[r2SCAN meta-GGA] rock-salt rubidium chloride [Fm-3m]: unit cell volume (Z = 4) = 289.0 Å³
[vdW-DF] ClSbSe [R3m]: unit cell volume (hexagonal axes, 9 atoms) = 291.5 Å³, volume per atom = 32.38 Å³
[r²SCANh] La3GaO6 [Cmc21]: unit cell volume (40 atoms) = 629.6 Å³
[DFT-LDA] Sn3Ge8Pb [P3m1]: unit cell volume = 308.7 Å³, number of formula units Z = 1
[r2SCAN meta-GGA] Cu2Fe4Ti5Zr [I4/mmm]: cell volume V = 330.0 Å³, number of formula units Z = 2
[rSCAN] AuInSb [P4/nmm]: unit cell volume (6 atoms) = 150.8 Å³
[PET-OMAD-S (machine-learned potential)] AuPb3 [I-42m]: unit cell volume = 848.8 Å³, number of atoms in the cell = 32, volume per atom = 26.53 Å³
[SevenNet-l3i5+D3(BJ) (machine-learned potential)] In6SSe2Te3 [Cm]: volume of the unit cell = 699.6 Å³, number of atoms in the cell = 24, volume per atom = 29.15 Å³
[r2SCAN meta-GGA] CuMnS4Ti [Imma]: cell volume V = 497.3 Å³, number of atoms in the cell = 28, volume per atom = 17.76 Å³
[r2SCAN meta-GGA] Ag5Cu [Cmmm]: volume of the unit cell = 196.7 Å³, number of atoms in the cell = 12
[r2SCAN meta-GGA] PbPd2Tb2 [P4/mbm]: volume of the unit cell = 224.0 Å³, number of formula units Z = 2, volume per atom = 22.40 Å³
[r2SCAN meta-GGA] TlNb6Te3S5 [P-6]: unit-cell volume = 305.6 Å³, number of atoms in the cell = 15
[DFT (PBEsol)] Ni4S [P-421c]: cell volume V = 107.3 Å³, number of atoms in the cell = 10
[r2SCAN meta-GGA] Hg2GeTe4 [I-4]: cell volume = 470.2 Å³, number of formula units Z = 2
[SCAN] fcc Ir [Fm-3m]: unit cell volume = 54.35 Å³, number of atoms in the cell = 4, volume per atom = 13.59 Å³
[DFT (PBEsol)] PdZnZr4 [Cmmm]: unit cell volume (12 atoms) = 235.3 Å³